Y3Mg2Ga (space group P-3m1) / r²SCAN / EFG tensor eigenvalue Vzz for Mg 0.01 ×10²¹ V/m² / EFG tensor eigenvalue Vzz for Ga 0.75 ×10²¹ V/m² / asymmetry parameter η of the Ga EFG tensor 0.00 / abs(CQ) for Ga 3.11 MHz / frequency of the uppermost Ga NQR line 1.56 MHz
CdI2 on WSe2 / r²SCAN+rVV10 / areal binding energy 12.7 meV Å⁻² / interlayer spacing 3.70 Å / interfacial dipole shift -0.0518 eV
intermetallic Ag₂CuRu (space group I4̄m2) / GGA-PBEsol / minimum optical phonon frequency ω_min at the Γ point (imaginary modes negative) 132.9 cm-1
copper gallium fluoride CuGaF₅ (space group Immm) / r²SCAN+U / energy above hull (E_hull) 54 meV/atom / density ρ 4.42 g/cm³
AgGaCl4 (space group I-4) / r²SCAN+rVV10 / bulk/shear modulus ratio 4.46 / speed of longitudinal sound waves 2.28 km s⁻¹ / shear wave velocity 0.95 km s⁻¹ / average sound velocity 1.07 km s⁻¹ / Debye temperature (ΘD) 107 K / κ_min 0.26 W/(m K)
zinc-blende ZnSe, lithium diffusing interstitially, singly positive / HSE (remark: this method missed its lab check) / migration barrier in all three dimensions 0.48 eV
TaNb3Ni2 (space group Fmm2) / r²SCAN / Im ε_inter at ħω = 3 eV 19 / Im ε_inter at ħω = 5 eV 11
dolomite-type MgSn(BO₃)₂ / r²SCAN / shear modulus G 91 GPa / E-modulus 228 GPa